Simulation summary

According to HSE06 + SOC, the silver copper aluminum telluride AgCuAl2Te4 in #121 has an electrical conductivity per relaxation time σ/τ of the undoped material at 900 K of 0.0013 ×10¹⁸ per Ω m s. At the HSE06 + SOC level, YMgGa in P-62m shows an undoped electrical conductivity over relaxation time along the a axis at room temperature of 29 ×10¹⁸ per Ω m s, an undoped electrical conductivity over relaxation time along the a axis at 600 K of 31 ×10¹⁸ per Ω m s, an undoped electrical conductivity over relaxation time along the a axis at 900 K of 33 ×10¹⁸ per Ω m s, an intrinsic σ/τ along c at room temperature of 98 ×10¹⁸ per Ω m s, an intrinsic σ/τ along c at 600 K of 97 ×10¹⁸ per Ω m s and an intrinsic σ/τ along c at 900 K of 97 ×10¹⁸ per Ω m s. According to HSE06 + SOC, the thallium aluminum selenide TlAlSe2 in #140 has an electrical conductivity per relaxation time σ/τ of the undoped material at 600 K of 0.0023 ×10¹⁸ per Ω m s and an electrical conductivity per relaxation time σ/τ of the undoped material at 900 K of 0.052 ×10¹⁸ per Ω m s. At the r²SCAN + SOC level, Mg2SnGeP4 in I-4 shows an undoped electrical conductivity over relaxation time along the a axis at 900 K of 0.00011 ×10¹⁸ per Ω m s and an intrinsic σ/τ along c at 900 K of 0.00012 ×10¹⁸ per Ω m s. At the r²SCAN + SOC level, Cu2HgSnTe3S in #8 (remark: The undoped crystal's own electrons and holes change the coefficient by 10 μV/K or more up to 10²⁰ per cm³ at 300 K, up to 10²⁰ at 600 K and up to 10²⁰ at 900 K, and the second set's often at heavier doping and lower temperature too. Those values, of which some even have their sign reversed, hang on the overlap, and on giving electrons and holes the same relaxation time. r2SCAN can close a real gap. HSE06 gives these bands a gap of 0.25 eV) shows an undoped electrical conductivity over relaxation time along the best-conducting direction at room temperature of 5.1 ×10¹⁸ per Ω m s, an undoped electrical conductivity over relaxation time along the best-conducting direction at 600 K of 6.9 ×10¹⁸ per Ω m s, an undoped electrical conductivity over relaxation time along the best-conducting direction at 900 K of 10 ×10¹⁸ per Ω m s, an intrinsic conductivity per relaxation time σ/τ at room temperature along the second most conductive axis of 4.5 ×10¹⁸ per Ω m s, an intrinsic conductivity per relaxation time σ/τ at 600 K along the second most conductive axis of 6.0 ×10¹⁸ per Ω m s and an intrinsic conductivity per relaxation time σ/τ at 900 K along the second most conductive axis of 8.5 ×10¹⁸ per Ω m s. According to r²SCAN + SOC, the indium niobium oxide InNbO3 in #148 (remark: The undoped crystal's own electrons and holes change the coefficient by 10 μV/K or more up to 10¹⁸ per cm³ at 900 K, and the second set's often at heavier doping and lower temperature too. Those values hang on the gap, and on giving electrons and holes the same relaxation time. r2SCAN usually makes a gap too narrow. HSE06 gives these bands a gap of 1.53 eV) has an electrical conductivity per relaxation time σ/τ of the undoped material at 600 K of 0.00034 ×10¹⁸ per Ω m s and an electrical conductivity per relaxation time σ/τ of the undoped material at 900 K of 0.019 ×10¹⁸ per Ω m s. According to HSE06 + SOC, Nb2Ru3Sn2 intermetallic in #160 has an undoped electrical conductivity over relaxation time along the a axis at 600 K of 0.010 ×10¹⁸ per Ω m s, an undoped electrical conductivity over relaxation time along the a axis at 900 K of 0.18 ×10¹⁸ per Ω m s, an intrinsic σ/τ along c at 600 K of 0.011 ×10¹⁸ per Ω m s and an intrinsic σ/τ along c at 900 K of 0.19 ×10¹⁸ per Ω m s. According to HSE06 + SOC, Zr3AlC2 MAX phase has an electrical conductivity per relaxation time σ/τ of the undoped material at room temperature of 260 ×10¹⁸ per Ω m s, an electrical conductivity per relaxation time σ/τ of the undoped material at 600 K of 260 ×10¹⁸ per Ω m s and an electrical conductivity per relaxation time σ/τ of the undoped material at 900 K of 270 ×10¹⁸ per Ω m s.